DFT results

r2SCAN shifted to the HSE06 gap gives the lithium lanthanum cerium sulfide Li2LaCeS4 (P2/m) a theoretical onset above band gap of 0.14 eV, an onset of direct absorption at 10 per μm of 5.14 eV, a direct absorption at 589 nm of 0.00 per μm and an efficiency of an ideal solar cell 0.5 μm thick by direct absorption of 5.5 %. r2SCAN shifted to the HSE06 gap predicts that the potassium copper chloride K3Cu2Cl9 (P-3m1) has a theoretical onset above band gap of 0.16 eV, an onset of direct absorption at 10 per μm of 1.63 eV, a direct absorption at 589 nm of 60 per μm and an efficiency of an ideal solar cell 0.5 μm thick by direct absorption of 27.9 %.